Calculations on SrPd2PtAs in P4/nmm with r²SCAN yield a DOS at E_F with SOC of 0.50 per eV per atom. With r²SCAN, we obtain for SnVS2 in R-3m a DOS at E_F with SOC of 0.49 per eV per atom. Calculations on KNiUS4 in P21/m with r²SCAN yield a DOS at E_F with SOC of 0.24 per eV per atom. Calculations on YNiIrSi2 in I-4m2 with r²SCAN yield a DOS at E_F with SOC of 0.36 per eV per atom and a cohesive energy E_c including the spin-orbit interaction of 5.85 eV/atom. Calculations on Sr2PdSn6 in Amm2 with r²SCAN yield a DOS at E_F with SOC of 0.36 per eV per atom. Calculations on Pt8In2Sb in P4/mmm with r²SCAN yield a DOS at E_F with SOC of 0.41 per eV per atom. Calculations on Ir2TaGa in P4/mmm with r²SCAN yield a DOS at E_F with SOC of 0.37 per eV per atom. With r²SCAN, we obtain for La3FeSn in Pm-3m a DOS at E_F with SOC of 0.46 per eV per atom.